Formula, Symmetry, System, Theory, Result
Au3CaMg9, "C2/m, #12", -, r²SCAN, unscreened intraband plasma energy 5.08 eV; minimum unscreened plasma energy over polarizations 4.84 eV; lowest-energy plasmon 10.34 eV; Q_LSP (−ε′/ε″) at 633 nm 1.4; solar absorptivity of the opaque material 21 %; fraction of daylight transmitted by a 10-nm-thick film 30 %
AcCsF6Rb2, "C2/m, #12", -, r²SCAN, E_form -3.48 eV/atom
O4SbSc, "I41md, #109", -, r²SCAN, shortest Sb–O bond length 1.94 angstrom; shortest Sc–O bond length 2.04 angstrom
Sc2ZnGeN4, I-4, +0.8% biaxial strain in the (110) plane, r²SCAN, c lattice constant 9.426 angstrom; D_calc 4.551 g/cm3; average nearest-neighbour interatomic distance 1.959 angstrom; shortest N–neighbor distance in the first coordination shell 1.883 angstrom; maximum distance from N to its first-shell neighbors 2.111 angstrom; strain perpendicular to the (110) plane -0.788 %